First-principles data

We ran r²SCAN on MgNi7P2 in I4/mmm and found that its reflectance at 450 nm is 53 %, its reflectance at 550 nm is 58 %, its reflectance at 633 nm is 61 % and its reflectance at 650 nm is 61 %.

When Bi2 Zr1 in I4/mmm, #139 is calculated with r²SCAN+rVV10, the shear modulus G is 49 GPa and the elastic modulus is 122 GPa.

We ran r²SCAN on Eu1 Sn2 Zn2 in P4/nmm, #129 and found that its EFG tensor eigenvalue Vzz for Eu is 3.71 ×10²¹ V/m², its EFG asymmetry parameter η at the Eu site is 0.00, its abs(CQ) for Eu is 80.9 MHz and its highest pure quadrupole resonance frequency of europium is 24.3 MHz.

When Ga1 S1 Se1 in P1, #1 is calculated with r²SCAN+rVV10 shifted to the HSE06 gap, the principal index of refraction at λ = 589 nm with vibration direction 43° from c is 2.57, the refractive index for 589 nm light polarised at an angle of 48° to the b-axis is 2.66 and the refractive index for 589 nm light polarised at an angle of 47° to the b-axis is 3.27.